DFT results

## BaNF in C2/m
r²SCAN results
magnetic moment: 0.00 μB/atom

## LiCl·H2O in Pmma
r²SCAN+D4 results
magnetic moment: 0.00 μB/atom